First-principles data

* HfZrN2 (P-6m2): r2SCAN meta-GGA unit cell volume (16 atoms) 188.6 Å³
* AuCaAs (I4_1md): PET-OMAD-S (machine-learned potential) unit cell volume 270.1 Å³, number of atoms in the cell 12, volume per atom 22.51 Å³
* CdHgZn3Te5 (Cm): r2SCAN meta-GGA unit cell volume (20 atoms) 621.9 Å³
* Cu2LiRbTe2 (P-3m1): DFT (PBE) unit cell volume 149.6 Å³, number of formula units Z 1, volume per atom 24.94 Å³
* TaWAl6 (P-6m2): PET-OMat-S (machine-learned potential) unit cell volume (8 atoms) 126.8 Å³
* TiMgYS4 (Imma): r2SCAN meta-GGA unit cell volume 623.3 Å³, number of formula units Z 4
* B2 RhAl (Pm-3m): r2SCAN meta-GGA unit cell volume (2 atoms) 26.39 Å³
* PtPd2Cu (P4/mmm): PET-MAD-S 1.6 (machine-learned potential) unit cell volume (4 atoms) 56.83 Å³
* Zn2Hg2S3Te (R3m): DFT (PBEsol) unit cell volume (hexagonal axes) 580.9 Å³, number of formula units Z 3
* SrSnSiO5 (C2/c): r2SCAN meta-GGA unit cell volume 413.4 Å³, number of formula units Z 4
* T1-Mo5Si3: rev-vdW-DF2 unit cell volume 457.3 Å³, number of atoms in the cell 32, volume per atom 14.29 Å³
* Re2HfN6 (C2/c): r²SCAN+rVV10 unit cell volume 552.2 Å³, number of formula units Z 4
* Cd6Se5Te (P3m1): r²SCAN+rVV10 unit cell volume 352.7 Å³, number of atoms in the cell 12, volume per atom 29.39 Å³
* SnZrHfC (P6_3mc): r2SCAN meta-GGA unit cell volume (8 atoms) 141.6 Å³
* Hg3SeTe2 (C2): r2SCAN meta-GGA unit cell volume 376.6 Å³, number of atoms in the cell 12
* Na2B8O13 (P2_1/c): DFT (PBEsol) unit cell volume (92 atoms) 988.1 Å³, volume per atom 10.74 Å³
* Sn3Pt2Sc3 (P-62m): PET-OMat-S (machine-learned potential) unit cell volume (Z = 1) 166.7 Å³
* chalcopyrite GaCuSe2: HSE06 hybrid DFT unit cell volume (Z = 4) 354.5 Å³
* Al16CdBa7O32 (P1): r²SCAN0 unit cell volume (56 atoms) 810.9 Å³, volume per atom 14.48 Å³
* GaPb2SbO6 (P4/mmm): DFT (PBE) unit cell volume (Z = 1) 130.2 Å³, volume per atom 13.02 Å³
* AlZn2Ti2Li (P4/mmm): DFT (PBEsol) unit cell volume 88.62 Å³, number of atoms in the cell 6
* AlSb: DFT (PBEsol) unit cell volume 236.9 Å³, number of formula units Z 4
* BiRh2Fe2Ba2As3 (C2): MS-B86bl unit cell volume 438.6 Å³, number of formula units Z 2
* Al5InN6 (P3m1): DFT (PBEsol) unit cell volume (12 atoms) 134.9 Å³
* Ge4S2SeTe (P4mm): DFT (PBEsol) unit cell volume 174.8 Å³, number of formula units Z 1, volume per atom 21.85 Å³
* Ir9Os3ReHf3 (Fm-3m): r2SCAN meta-GGA unit cell volume (Z = 16) 3863 Å³
* Al3CuAs2Te2 (P-4m2): DFT (PBEsol) unit cell volume 198.2 Å³, number of atoms in the cell 8, volume per atom 24.77 Å³
* Al4AsPSe3 (P-6m2): DFT (PBE) unit cell volume 199.5 Å³, number of formula units Z 1, volume per atom 22.16 Å³
* Cu2Nd4O7 (C2/m): r²SCAN+U unit cell volume (26 atoms) 385.3 Å³
* Rh2Ir2Fe (Cm): SOGGA (remark: not the ground state) unit cell volume 131.9 Å³, number of atoms in the cell 10, volume per atom 13.19 Å³
* AlCuNBr (R3m): PBE+D3(BJ) unit cell volume (hexagonal axes, Z = 3) 198.3 Å³, volume per atom 16.52 Å³
* TcCuAsO7 (P-1): r²SCAN+U+rVV10 unit cell volume (Z = 2) 242.0 Å³, volume per atom 12.10 Å³